DFT results

| crystal | space group | system | method | remark | substitution energy [eV] |
|---|---|---|---|---|---|
| NaH3N2C2O3 | P21/m | F substituting for O (site 1 of 3), 1 in 12 | DFT-LDA | doubtful: it includes the strain energy of another functional's geometry | 0.38 |
| magnesium zirconium nitride MgZr₃N | Pm-3m | Hf atom occupying a Zr lattice site (Hf_{Zr}), 1 in every 24 substituted | r²SCAN+SOC | - | 0.17 |
| titanium cobalt silicide TiCoSi₄ | R-3m | Al atom occupying a Si lattice site (Al_{Si}) (6-fold site), 1 in every 16 substituted | HSE06 hybrid DFT | doubtful: it includes the strain energy of another functional's geometry | 0.12 |
| calcium iridium oxide Ca₄IrO₆ | R-3c | Sb atom occupying a Ca lattice site (Sb_{Ca}) (8-fold site), 1 in every 16 substituted | DFT (PBEsol) | - | 4.46 |
| Pt₁₂GaSn₃ intermetallic | P4/mmm | Au atom occupying a Pt lattice site (Au_{Pt}) (site 2 of 5), 1 in every 24 substituted | PET-OMAD-S (machine-learned potential) | - | 0.73 |
| MgIn2O4 | Imma | Ge substituting for In (6-fold site), 1 in 8 | DFT (PBEsol) | - | 0.16 |
| layered perovskite RuSr₂O₄ | I4/mmm | H atom occupying an O lattice site (H_{O}) (next to 1 Ru), 1 in every 20 substituted | r2SCAN meta-GGA | - | 3.16 |
| Ga7P6As | Cm | Se substituting for P (site 1 of 6), 1 in 12 | PET-OMat-S+D3(BJ) (machine-learned potential) | - | 0.11 |
| ordered Sr₀.₇₅Ca₀.₂₅Al₂ | R3m | Ba atom occupying a Sr lattice site (Ba_{Sr}) (next to 12 Al, 3 Ca and 1 Sr), 1 in every 12 substituted | vdW-DF-cx | doubtful: it includes the strain energy of another functional's geometry | 0.19 |
| 1T-PtTe₂ | - | Sn atom occupying a Te lattice site (Sn_{Te}), 1 in every 18 substituted | HSE06 hybrid DFT | - | -0.24 |
| tetragonal spinel Cr₂CuO₄ | - | Ni atom occupying a Cu lattice site (Ni_{Cu}), 1 in every 4 substituted | DFT (PBEsol) | - | 0.81 |
| cobalt palladium nitride Co₃PdN | Pm-3m | Cu atom occupying a Pd lattice site (Cu_{Pd}), 1 in every 8 substituted | MACE-MPA-0 (machine-learned potential) | - | 0.30 |
| Hg₅O₄Br₂ | Ibam | Al atom occupying a Hg lattice site (Al_{Hg}) (site 1 of 3), 1 in every 20 substituted | SevenNet-l3i5 (machine-learned potential) | - | -5.54 |
| PdAu3Ag5Sn3 | P3m1 | Cu substituting for Pd, 1 in 4 | PET-OMAD-S (machine-learned potential) | - | 0.72 |
| YZr₄Ru₅ intermetallic | P4/mmm | Sc atom occupying an Y lattice site (Sc_{Y}), 1 in every 4 substituted | r2SCAN meta-GGA | - | -0.51 |
| TaW2Mo3 | P4/mmm | Sn substituting for Ta, 1 in 4 | HSE06 hybrid DFT | - | 1.32 |
| molybdenum phosphide MoP₂ | Cmc2₁ | Ti atom occupying a Mo lattice site (Ti_{Mo}), 1 in every 12 substituted | rev-vdW-DF2 | doubtful: it includes the strain energy of another functional's geometry | -0.64 |
| strontium bismuth oxide SrBi₂O₄ | R-3m | Ge atom occupying a Bi lattice site (Ge_{Bi}), 1 in every 8 substituted | vdW-DF | doubtful: it includes the strain energy of another functional's geometry | -0.32 |
| Cd3STe2 | P1 | I substituting for Te (site 1 of 4), 1 in 8 | HSE06 hybrid DFT | doubtful: it includes the strain energy of another functional's geometry | 0.83 |
| InTi₂N MAX phase | - | Hf atom occupying a Ti lattice site (Hf_{Ti}), 1 in every 16 substituted | MS-B86bl | doubtful: it includes the strain energy of another functional's geometry | 0.21 |
| Pb2ZrNbO6 | R3m | Ga substituting for Pb (site 1 of 2), 1 in 8 | r²SCAN+SOC | doubtful: it includes the strain energy of another functional's geometry | -0.73 |
| C15 Cr₂Nb | - | Cd atom occupying a Cr lattice site (Cd_{Cr}), 1 in every 16 substituted | r2SCAN meta-GGA | - | 1.59 |
| Pd₇MgAs₂Te₂ | I4/mmm | S atom occupying a Te lattice site (S_{Te}), 1 in every 4 substituted | DFT (PBEsol) | - | 0.68 |
| Ba2Al7Ge | P-4m2 | Sn substituting for Al (site 3 of 5), 1 in 28 | PET-MAD-S 1.6 (machine-learned potential) | - | -0.19 |
| yttrium iridium aluminum silicide YIrAl₄Si₂ | P4/mmm | Zn atom occupying an Al lattice site (Zn_{Al}), 1 in every 16 substituted | r2SCAN meta-GGA | doubtful | 0.35 |
| Sc₂C₃N₆ | R-3c | B atom occupying a C lattice site (B_{C}), 1 in every 12 substituted | DFT (PBEsol) | - | 0.98 |
| layered hexagonal MoMgN₂ | - | Pt atom occupying a Mg lattice site (Pt_{Mg}), 1 in every 8 substituted | HSE06 hybrid DFT | doubtful: it includes the strain energy of another functional's geometry | 6.78 |
| magnesium scandium selenide MgScSe₂ | R3m | Cl atom occupying a Se lattice site (Cl_{Se}) (site 1 of 2), 1 in every 14 substituted | r2SCAN meta-GGA | - | 0.53 |
| Sn₃HfS₂Se₆ | P2/m | Te atom occupying a S lattice site (Te_{S}), 1 in every 4 substituted | HSE06+D3(BJ) | doubtful: it includes the strain energy of another functional's geometry | 0.90 |
| Cu4In3GaO8 | P2/m | Cl substituting for O (site 3 of 4), 1 in 16 | DFT (PBEsol) | - | 2.76 |
| zirconium titanium carbide Zr₆TiC₇ | C2/m | Sc atom occupying a Zr lattice site (Sc_{Zr}) (site 1 of 3), 1 in every 18 substituted | r2SCAN meta-GGA | - | 0.95 |
| AlTa₂C MAX phase | - | Sn atom occupying an Al lattice site (Sn_{Al}), 1 in every 8 substituted | MACE-MPA-0 (machine-learned potential) | - | 0.93 |